Simulation summary

formula, space group, theory, result
PbSe3, P21/m, G0W0 from HSE06 with spin-orbit coupling, "E_inv (G0W0, negative for inverted bands) 0.95 eV; G0W0 class margin 0.95 eV"
tetragonal As8 Cd1 Ga6 Ge1, "P4̄2m, no. 111", G0W0 from HSE06 with spin-orbit coupling, "E_inv (G0W0, negative for inverted bands) 0.88 eV; G0W0 class margin 0.88 eV; lasting inversion energy from one-shot GW 0.88 eV"